Calculated properties

| crystal | symmetry | method | result |
|---|---|---|---|
| LaHfSbO6 | P21/m, no. 11 | r²SCAN+rVV10 | volume of the unit cell 253.3 Å³; number of formula units Z 2 |
| BaHfS3 | Pnma, no. 62 | r²SCAN+rVV10 | volume of the unit cell (20 atoms) 487.2 Å³; volume per atom 24.36 Å³ |